DFT results

vdW-DF3-opt2 run on Ag2I3Br4 (R-3m) finished: unit cell volume (hexagonal axes, Z = 3) = 885.9 Å³
DFT-PBEsol run on CsGdSe2 (R-3m) finished: unit cell volume (hexagonal axes) = 382.7 Å³, number of atoms in the cell = 12
DFT (LDA) run on GaH4Na (Cmcm) finished: unit-cell volume = 283.8 Å³, number of atoms in the cell = 24
r²SCAN+rVV10 run on Mo2SiTc (P42/mmc) finished: unit-cell volume (8 atoms) = 113.8 Å³
DFT-r2SCAN run on AlAs4GaIn2 (Cm) finished: unit-cell volume = 409.3 Å³, number of atoms in the cell = 16
DFT-r2SCAN run on Y2BiGaO7 (P-1) finished: cell volume V (Z = 2) = 287.5 Å³
r²SCAN-L run on Cd2MgSeTe2 (Cm) finished: conventional cell volume (Z = 2) = 388.5 Å³
DFT-r2SCAN run on Hf2N2S (I4/mmm) finished: unit-cell volume = 199.9 Å³, number of atoms in the cell = 10
DFT-r2SCAN run on B2Co3Ni (Fmm2) finished: unit-cell volume = 206.8 Å³, number of atoms in the cell = 24, volume per atom = 8.618 Å³
MACE-MPA-0+D3(BJ) (machine-learned potential) run on PtS3SeSn (Cm) finished: cell volume = 257.2 Å³, number of formula units Z = 2
DFT-HSE06 run on AgHg2BS4 (I-4) finished: volume of the conventional unit cell (16 atoms) = 333.0 Å³
DFT-PBE run on N2ScY (I41/amd) finished: unit-cell volume = 211.3 Å³, number of formula units Z = 4
DFT-PBEsol run on As4BePb2Zn (Ama2) finished: unit cell volume = 786.9 Å³, number of atoms in the cell = 32
rSCAN run on antifluorite Na2Te finished: unit-cell volume (Z = 4) = 388.5 Å³
PET-MAD-S 1.6 (machine-learned potential) run on RbSe (P-6m2) finished: volume of the conventional unit cell = 155.3 Å³, number of atoms in the cell = 4
DFT (LDA) run on ZrGeO4 (I41/a) finished: conventional cell volume (24 atoms) = 242.9 Å³